DFT results

* Al2Zn2Ca in I4/mmm: r²SCAN C11 127 GPa, C12 23.7 GPa, C13 52.4 GPa, C33 110 GPa, C44 46.7 GPa, C66 45.6 GPa
* BaAu6Sn4 in P-6: r²SCAN (remark: elastically unstable) C11 63.7 GPa, C12 69.3 GPa, C13 36.4 GPa, C33 70.0 GPa, C44 13.8 GPa
* InPd7Si2 in I4/mmm: r²SCAN C11 232 GPa, C12 163 GPa, C13 121 GPa, C33 251 GPa, C44 44.9 GPa, C66 99.2 GPa
* PdTi10Sb5 in I422: r²SCAN C11 243 GPa, C12 101 GPa, C13 66.9 GPa, C33 229 GPa, C44 50.7 GPa, C66 84.4 GPa
* Co3O2(BO3) in Pbam: r2SCAN+U C11 366 GPa, C12 139 GPa, C13 131 GPa, C22 339 GPa, C23 97.8 GPa, C33 279 GPa
* ZnRh6Mo in P4/mmm: r²SCAN C11 385 GPa, C12 188 GPa, C13 200 GPa, C33 357 GPa, C44 154 GPa, C66 173 GPa
* AuBa2O3 in Cmcm: r²SCAN C44 41.3 GPa, C55 30.7 GPa, C66 33.0 GPa
* Sn3Rh4Y in R-3m: r²SCAN C11 238 GPa, C12 138 GPa, C13 106 GPa, C33 110 GPa, C44 40.3 GPa, C14 2.3 GPa